Computed values

With TASK, we obtain for HfFe2Al (Fm-3m, #225) (remark: other calculations of this phase find no net moment) a magnetic moment of 4.04 μB/formula unit.
Calculations on SrCrGe (P4/nmm, #129) with AM05 (remark: not the ground state) yield a net magnetic moment of 2.92 μB per formula unit.
With DFT (r2SCAN), we obtain for Heusler Rh2MnPb a net moment per formula unit of 5.05 μB.
With DFT (r2SCAN), we obtain for PaOsSb3 (Pbcm, #57) a total spin moment of 0.00 μB/formula unit.
Calculations on MgCoNiAl (F-43m) with DFT (r2SCAN) yield a magnetic moment per formula unit of 0.00 μB.
With N12, we obtain for WCu3 (Pm-3m, #221) a magnetic moment per formula unit of 0.00 μB.
With DFT (r2SCAN), we obtain for LuGa3 (Pm-3m, #221) a total spin moment of 0.00 μB per formula unit.
Calculations on SrBiO2Cl (Cmcm, #63) with r2SCAN+U yield a total magnetic moment per formula unit of 0.00 μB.
Calculations on PbHfF6 (Cmme, #67) with r2SCAN+rVV10 yield a magnetic moment of 0.00 μB/formula unit.
With WC, we obtain for MnVSi2 (P2_1, #4) (remark: another spin order may be lower) a net moment of 0.68 μB/formula unit.
With DFT (r2SCAN), we obtain for BaCa3Rh (Pm-3m, #221) a total magnetic moment of 0.00 μB/formula unit.
With PBE+U, we obtain for Ba3Sr2Mn5O14 (P-3m1, #164) (remark: another spin order may be lower) a total spin moment of 16.99 μB/formula unit.